DFT results

## hexagonal BaAgGe [P6₃/mmc]
r²SCAN results
conventional cell volume (6 atoms): 173.4 Å³
volume per atom: 28.90 Å³

## rhombohedral P₈O₉ [R3̄m]
r²SCAN+D3(BJ) results
conventional cell volume (hexagonal axes): 642.4 Å³
number of formula units Z: 3
volume per atom: 12.60 Å³

## orthorhombic GeSiCSn [Pmm2]
r²SCAN results
conventional cell volume: 71.82 Å³
number of atoms in the cell: 4

## KAu5 [P6/mmm]
LDA results
conventional cell volume (6 atoms): 120.6 Å³

## CaY4Rh5 [P4/mmm]
SevenNet-0 (machine-learned potential) results
conventional cell volume (10 atoms): 204.5 Å³
volume per atom: 20.45 Å³

## PdGa [P213]
PET-OMat-S (machine-learned potential) results
conventional cell volume: 122.1 Å³
number of atoms in the cell: 8
volume per atom: 15.26 Å³

## BC8 Sn
PET-OMAD-S (machine-learned potential) results
conventional cell volume (16 atoms): 501.0 Å³

## orthorhombic SnTa₂O₆ [Pnma]
r²SCAN results
conventional cell volume (Z = 4): 488.5 Å³

## monoclinic Cd₅ZnSe₃Te₃ [Cm]
PBEsol results
conventional cell volume (24 atoms): 722.1 Å³

## tetragonal Ca₄Cu₈SiGeAs₆ [I4̄2m]
PBEsol results
conventional cell volume: 675.0 Å³
number of formula units Z: 2

## hexagonal LaCrGe₃ [P6₃/mmc]
PBE results
conventional cell volume (10 atoms): 192.2 Å³

## orthorhombic BaSr₂Al₂ [Cmc2₁]
r²SCAN+rVV10 results
conventional cell volume (20 atoms): 803.6 Å³

## BaGa2O4 [P63]
r²SCAN results
conventional cell volume: 661.5 Å³
number of formula units Z: 6

## trigonal AlInSi₂O₆ [P312]
HSE06+D3 results
conventional cell volume: 130.4 Å³
number of atoms in the cell: 10

## monoclinic LiNi₆Ga₅O₁₆ [C2]
r²SCAN results
conventional cell volume (Z = 2): 551.0 Å³

## orthorhombic CsY₃O₅ [Pnma]
HSE06 results
conventional cell volume (Z = 4): 634.3 Å³

## monoclinic K₄Ti₂(PO₄)F₉ [P2₁/c]
r²SCAN results
conventional cell volume (Z = 4): 1229 Å³

## orthorhombic LaNbO₄ [Pnma]
r²SCAN+rVV10 results
conventional cell volume (Z = 4): 330.5 Å³

## tetragonal NbFeIr₂ [P4/mmm]
MACE-MPA-0 (machine-learned potential) results
conventional cell volume (Z = 1): 57.86 Å³

## rhombohedral RuAl₂Mo₂C₅ [R3m]
PBEsol results
conventional cell volume (hexagonal axes): 295.7 Å³
number of formula units Z: 3
volume per atom: 9.857 Å³

## tetragonal La₂Rh₄GeAs₃ [P4̄m2]
r²SCAN results
conventional cell volume: 185.7 Å³
number of atoms in the cell: 10
volume per atom: 18.57 Å³

## triclinic BaCaGe₄O₁₀ [P1]
SevenNet-l3i5 (machine-learned potential) results
conventional cell volume: 201.8 Å³
number of formula units Z: 1

## tetragonal USi₂
optB86b-vdW results
conventional cell volume (12 atoms): 214.4 Å³

## Li3NbS3Se [R3m]
PET-OMat-S (machine-learned potential) results
conventional cell volume (hexagonal axes): 697.1 Å³
number of formula units Z: 3